Computed values

| Crystal | Symmetry | Functional | Magnetic moment [μ_B/atom] |
|---|---|---|---|
| V3Co2NiSi3 | Amm2 | DFT (r2SCAN) | 0.00 |